Computed values

[r²SCAN] zinc-blende CdS (F-43m): magnetic moment per formula unit = 0.00 μB
[r²SCAN] RbNaS (P4/nmm): magnetic moment per formula unit = 0.00 μB
[HSE06+D3] half-Heusler ScPtSb (F-43m): magnetic moment per formula unit = 0.00 μB
[r²SCAN+rVV10] LaZnSb2 (P4/nmm): magnetic moment per formula unit = 0.00 μB
[HSE06] CoNiPt2 (P-6m2) (remark: another spin order may be lower): magnetic moment per formula unit = 4.01 μB
[r²SCAN] CuNbTe2 (P21/m): magnetic moment per formula unit = 0.00 μB
[HSEsol] Rh2SiP2Te (P2_1): magnetic moment per formula unit = 0.00 μB
[r²SCAN+rVV10] Ca2BiFeS5 (Pnma): magnetic moment per formula unit = 0.00 μB
[r²SCAN+rVV10] Zn2MnGa2N5 (P1): magnetic moment per formula unit = 0.00 μB
[r²SCAN] SrCoF6 (R-3m) (remark: other calculations of this phase find no net moment): magnetic moment per formula unit = 5.00 μB
[r²SCAN] Y2SnSb (R-3m): magnetic moment per formula unit = 0.00 μB
[optB88-vdW] TaRhAuMn (I-4m2): magnetic moment per formula unit = 0.00 μB
[RPBE] Ba2ZrRuO6 (Fm-3m): magnetic moment per formula unit = 2.0 μB
[B3LYP] Pt7GaO15F (R3): magnetic moment per formula unit = 0.00 μB
[r²SCAN+rVV10] cubic CsCaCl3: magnetic moment per formula unit = 0.00 μB
[r²SCAN+U] LiVSi2O6 (C2/c): magnetic moment per formula unit = 0.00 μB
[r²SCAN+rVV10] K2GeSe3 (P-1): magnetic moment per formula unit = 0.00 μB
[PBEsol] orthorhombic La2CoO4 (Cmce) (remark: other calculations of this phase find no net moment): magnetic moment per formula unit = 1.63 μB
[r²SCAN] Ru3Rh4Co (Amm2) (remark: another spin order may be lower): magnetic moment per formula unit = 2.88 μB
[r²SCAN] tetragonal Mn2Sb (P4/nmm): magnetic moment per formula unit = 0.88 μB
[r²SCAN+rVV10] chalcopyrite CuGaS2: magnetic moment per formula unit = 0.00 μB
[r²SCAN] TaPt9Ga2 (P-3m1): magnetic moment per formula unit = 0.00 μB
[r²SCAN] YFeCo (Imma): magnetic moment per formula unit = 3.08 μB
[r²SCAN] Ba6YCu3O11 (Cm): magnetic moment per formula unit = 0.00 μB
[r²SCAN] Li2AgF6 (P42/mnm): magnetic moment per formula unit = 0.00 μB
[r²SCAN+rVV10] Th3AsTe3 (P2_1/m): magnetic moment per formula unit = 0.00 μB
[r²SCAN] NaMoO3 (P6_3/mmc): magnetic moment per formula unit = 0.00 μB
[TM] MnFeCoPt (I-4m2) (remark: not the ground state): magnetic moment per formula unit = 4.71 μB
[r²SCAN] Ni15Cu4Ge (P4/mmm): magnetic moment per formula unit = 7.58 μB
[r²SCAN+rVV10] defect chalcopyrite MgGa2Se4: magnetic moment per formula unit = 0.00 μB
[r²SCAN+rVV10] NaBa2CeS4 (P2/m): magnetic moment per formula unit = 1.00 μB
[r²SCAN] Ti5VC4 (C2/m): magnetic moment per formula unit = 0.00 μB